Simulation summary

We ran the study of a defect in HSE06 (with r2SCAN's lattice and size correction) on V on Zr's site in Hf7ZrO16 (P-1) and found that its donor level below the CBM (HSE06) is 4.07 eV, its HSE06 defect acceptor level above the VBM is 2.31 eV and its distance of the deepest charge transition level from the closer band edge, calculated with HSE06 is 2.31 eV.
When a niobium interstitial (Nb$_\text{i}$) in Li$_2$TaNbO$_6$ (R3, no. 146) is calculated with the study of a defect in HSE06 (with r2SCAN's lattice and size correction), the donor level below the CBM (HSE06) is 0.78 eV, the HSE06 defect acceptor level above the VBM is 4.37 eV and the distance of the deepest charge transition level from the closer band edge, calculated with HSE06 is 1.63 eV.